Task: estimate the HSE06 with spin–orbit coupling result for holes in Rb3(B12H12)Br in R-3m.
Answer: Seebeck coefficient at 900 K (doping 1e+18 per cm³) 788 μV/K, Seebeck coefficient at 900 K (doping 1e+19 per cm³) 590 μV/K, Seebeck coefficient at 900 K (doping 1e+20 per cm³) 391 μV/K and Seebeck coefficient at 900 K (doping 1e+21 per cm³) 190 μV/K

Measurements on Sb on GaAs find a Schottky barrier for electrons of 0.86 eV (300 K, n-type) and a Schottky barrier for holes of 0.49 eV (p-type, 0.8 ML Ga interlayer).
Task: estimate the r2SCAN with HSE06 band edges result for the Sb/GaAs(110) interface (remark: this method failed a lab check: a barrier's change between two contacts on one III–V crystal; this method failed a lab check: a barrier's change between two nitrides or other such compounds on Si or Ge).
Answer: electron barrier 0.60 eV and hole barrier 0.62 eV

Q: What does HSE06 give for orthorhombic Y2PdCdAl4 in Amm2?
A: The theoretical band gap is 0.00 eV.

Q: What does r2SCAN+rVV10 with HSE06 band edges give for the P-4m2 Si3Ge(110) [diamond structure (100)]/I-4 ZnAl2Te4(100) heterojunction?
A: The valence offset (film less substrate) is 0.552 eV and the conduction offset (film less substrate) is -0.819 eV.

Q: What does r2SCAN+rVV10 with HSE06 band edges give for a WSi2N4/MoxW1−xS2 (x = 0.25) heterobilayer (remark: this method failed a lab check: barrier for holes)?
A: The hole barrier from the lower sheet into the upper is -0.284 eV.

Q: What does r²SCAN give for tetragonal Ta4MnPt5 in P4/mmm?
A: The formation energy is -0.70 eV/atom.

Task: estimate the r2SCAN with spin–orbit coupling result for holes in rhombohedral Bi2Se2S in R-3m (remark: The undoped crystal's own electrons and holes change the coefficient by 10 μV/K or more up to 10¹⁸ per cm³ at 300 K, up to 10¹⁹ at 600 K and up to 10²⁰ at 900 K, and the second set's often at heavier doping and lower temperature too. Those values, of which some even have their sign reversed, hang on the gap, and on giving electrons and holes the same relaxation time. r2SCAN usually makes a gap too narrow. HSE06 gives these bands a gap of 0.13 eV).
Answer: highest power factor over relaxation time (300 K) 17 ×10¹⁰ W/(m K² s) and highest power factor over relaxation time (600 K) 38 ×10¹⁰ W/(m K² s)

Task: estimate the r²SCAN result for tetragonal Ca5Pd2Ga in I4/mcm.
Answer: interband ε2 (3 eV) 4.6 and interband ε2 (5 eV) 4.0

Task: estimate the HSE06 result for Zr on Sc's site in double perovskite Ba2ScTaO6 in Fm-3m (remark: further charges may be stable).
Answer: transition level above valence band (+1/0) 4.66 eV and transition level below conduction band (+1/0) 0.00 eV

Task: estimate the r2SCAN+rVV10 result for triclinic Nd2(C2O4)3·6H2O in P-1.
Answer: mean Bader basin volume (Nd) 15.6 Å³, mean Bader basin volume (H) 1.8 Å³, mean Bader basin volume (C) 5.0 Å³ and mean Bader basin volume (O) 16.3 Å³

Task: estimate the r²SCAN result for orthorhombic MnIr5 in Amm2.
Answer: states at Fermi level with spin-orbit coupling 1.01 per eV per atom and cohesive energy with spin-orbit coupling 5.97 eV/atom

Task: estimate the LDA result for PdSiS4 in P2/m.
Answer: density of states within about 0.2 eV of the Fermi level 0.087 states/eV per atom